At the DFT-r2SCAN level, Pd2Cu2Ag2Au [C2/m] shows a volume of the conventional unit cell (14 atoms) of 210.3 Å³ and a volume per atom of 15.02 Å³.
At the r2SCAN+rVV10 level, Ba5Sb2P [C2/c] shows a volume of the conventional unit cell of 1358 Å³ and a number of atoms in the cell of 32.
At the MACE-MPA-0 (machine-learned potential) level, LaY3AgAu [I4/mmm] shows a volume of the conventional unit cell of 660.5 Å³, a number of formula units Z of 4 and a volume per atom of 27.52 Å³.
At the SevenNet-l3i5 (machine-learned potential) level, barium zinc oxysulfide [P63mc] shows a volume of the conventional unit cell (8 atoms) of 178.0 Å³ and a volume per atom of 22.25 Å³.
At the r2SCAN+rVV10 level, Cu2Al2Te3Se [C2] shows a volume of the conventional unit cell (16 atoms) of 408.8 Å³.
According to PET-MAD-S 1.6 (machine-learned potential), HfTaCu [P4/nmm] has a volume of the conventional unit cell of 102.6 Å³ and a number of atoms in the cell of 6.
According to optB88-vdW, Ga3Al3As5Sb [P3m1] has a volume of the conventional unit cell (Z = 1) of 295.9 Å³.
According to DFT-r2SCAN, Na4FeO3 [Cc] has a volume of the conventional unit cell of 468.8 Å³, a number of atoms in the cell of 32 and a volume per atom of 14.65 Å³.
According to DFT-PBEsol, Pd3Pt5B4 [Cm] has a volume of the conventional unit cell (24 atoms) of 305.0 Å³.
At the DFT-HSE06 level, SrMn11SeS11 [Cm] shows a volume of the conventional unit cell (48 atoms) of 894.2 Å³.
At the PET-OMat-S (machine-learned potential) level, Cd6S2SeTe3 [P3m1] shows a volume of the conventional unit cell (12 atoms) of 380.3 Å³.
According to DFT-PBEsol, RbMoBr6 [R-3m] has a volume of the conventional unit cell (hexagonal axes) of 754.2 Å³, a number of atoms in the cell of 24 and a volume per atom of 31.43 Å³.
At the r2SCAN+rVV10 level, Ag2AlBSe4 [I-4] shows a volume of the conventional unit cell (16 atoms) of 344.8 Å³.
According to PET-MAD-S 1.6 (machine-learned potential), Cs2NaInI4 [P2/m] has a volume of the conventional unit cell of 371.7 Å³ and a number of atoms in the cell of 8.
According to PET-OMAD-S (machine-learned potential), NbMoN2 [Pmma] has a volume of the conventional unit cell of 81.69 Å³ and a number of atoms in the cell of 8.
According to DFT-r2SCAN, YMnSiN [P4/nmm] has a volume of the conventional unit cell of 113.8 Å³ and a number of formula units Z of 2.
At the MACE-MPA-0 (machine-learned potential) level, Mo3SiGe5 [C2] shows a volume of the conventional unit cell (18 atoms) of 271.6 Å³.
According to DFT-r2SCAN, CaGdMg2Au4 [P4/mmm] has a volume of the conventional unit cell of 167.2 Å³, a number of formula units Z of 1 and a volume per atom of 20.90 Å³.
According to DFT-r2SCAN, MoB2O6 [Pmn21] has a volume of the conventional unit cell (18 atoms) of 216.2 Å³.
At the DFT-PBEsol level, TiWMoNi [F-43m] shows a volume of the conventional unit cell (16 atoms) of 228.1 Å³.
At the optB86b-vdW level, Ga6GeIO13F3 [Cm] shows a volume of the conventional unit cell (48 atoms) of 502.1 Å³ and a volume per atom of 10.46 Å³.
According to BLYP, Ti3Pt2NiAl3 [P-62m] has a volume of the conventional unit cell (Z = 1) of 144.0 Å³.
At the DFT-r2SCAN level, InGaPSb [Pmn21] shows a volume of the conventional unit cell (8 atoms) of 215.2 Å³.
At the SOGGA level, vanadium aluminum carbide MAX phase shows a volume of the conventional unit cell of 93.04 Å³ and a number of formula units Z of 2.